{"compound": "SrMg₁₄NiO₁₆", "space_group": "P4/mmm", "method": "r2SCAN+U", "remark": "without LO-TO splitting", "highest Γ-point phonon frequency [1/cm]": 720}
{"compound": "GdYO₂", "space_group": "P6₃/mmc", "method": "r2SCAN meta-GGA", "per-atom electron population of the occupied Gd(5d) states": 1.8, "centre of gravity of the occupied Gd 5d states with respect to the Fermi energy [eV]": -2.39, "per-atom electron population of the occupied Gd(4f) states": 7.0, "centre of gravity of the occupied Gd 4f states with respect to the Fermi energy [eV]": -5.49, "per-atom electron population of the occupied Y(4d) states": 1.2, "centre of gravity of the occupied Y 4d states with respect to the Fermi energy [eV]": -5.53}